{"formula": "NaIn5Br6", "sg": "C2/m", "xc": "r2SCAN+rVV10", "volume [Å³ per atom]": 31.4}
{"formula": "P213 PtAl(110) grown on F-43m ZnTe(110)", "xc": "r2SCAN+rVV10", "minimum distance across the interface d_min [angstrom]": 2.48, "interfacial dipole energy [eV]": 0.39}